| Crystal | Symmetry | Functional | Hyperbolic bandwidth [eV] | Average imaginary part of the interband relative permittivity (800–2500 nm) |
|---|---|---|---|---|
| CaIrPdSi₂ | I4̄m2, No. 119 | r2SCAN meta-GGA | 0.00 | 34 |
| RhZnSn₄ | I4/mcm, No. 140 | r2SCAN meta-GGA | 0.00 | 48 |
| YRh₂GeSi | I4mm, No. 107 | r2SCAN meta-GGA | 0.00 | 31 |
| Ni5Zn3 | Cmmm | r2SCAN meta-GGA | 0.00 | 52 |
| Ca₂IrPt₃Ge₄ | P4̄m2, No. 115 | r2SCAN meta-GGA | 0.00 | 37 |
| Y₆InS₄ | Cmcm, No. 63 | r2SCAN meta-GGA | 0.00 | 31 |
| CuPtSe4 | C2/m | r2SCAN+rVV10 | 0.00 | 44 |
| RbCdIn6 | P4/mmm | r2SCAN meta-GGA | 0.00 | 52 |
| HfRuZn11 | C2/m | r2SCAN meta-GGA | 0.00 | 51 |
| Ba₂Pd₅Ge₄ | Cmce, No. 64 | r2SCAN meta-GGA | 0.00 | 27 |
| InGaSn | I4mm | r2SCAN meta-GGA | 0.00 | 79 |
| Ba₂Pd₈As | Amm2, No. 38 | r2SCAN meta-GGA | 0.00 | 31 |
| La₂Mg₆In₃ | P6̄2m, No. 189 | r2SCAN meta-GGA | 0.00 | 37 |
| AgInGa₄ | C2/m, No. 12 | r2SCAN meta-GGA | 0.00 | 102 |
| CoRh2 | P4/nmm | r2SCAN meta-GGA | 0.00 | 82 |
| Cu2ZnIn | P4/mmm | r2SCAN meta-GGA | 0.08 | 14 |
| Ba₂AuIn₇ | P4mm, No. 99 | r2SCAN meta-GGA | 0.00 | 27 |
| Cu₃Zn₅ | Cmmm, No. 65 | r2SCAN meta-GGA | 0.00 | 3.1 |
| Rh5SnSi | P4/mmm | r2SCAN meta-GGA | 0.00 | 54 |
| Sr₂Pt₃CuSb₄ | P4̄m2, No. 115 | r2SCAN meta-GGA | 0.00 | 28 |
| Sc₄Pd₂AgZn | R3̄m, No. 166 | r2SCAN meta-GGA | 0.00 | 15 |
| Ca₅AgZn₂ | I4/mcm, No. 140 | r2SCAN meta-GGA | 0.00 | 35 |
| Ba₂Pd₄As₃P | P4̄m2, No. 115 | r2SCAN meta-GGA | 0.00 | 27 |
| BaPd₂PtGa₄ | R3̄m, No. 166 | r2SCAN meta-GGA | 0.10 | 31 |